Hf2CoZn in P4/mmm by r²SCAN => magnetic moment 0.00 μB/formula unit
chromium(III) fluoride (CrF3) in R-3c, #167 by PBE+D3 (remark: D3 may have made this false; in its own antiferromagnetic order) => total magnetic moment per formula unit 0.00 μB
Mo2AuS4Br in Pmm2, #25 by r²SCAN => net moment per formula unit 0.00 μB
Sc2TeS2 in Fdd2, #43 by r²SCAN => magnetic moment 0.00 μB/formula unit